Computed values

SrLa3Li2 in P4/mmm / GGA-PBEsol / unit cell volume: 192.5 Å³ / number of formula units Z: 1
LaNaSe4Sn2 in P2/m / r2SCAN+rVV10 / unit cell volume (8 atoms): 220.9 Å³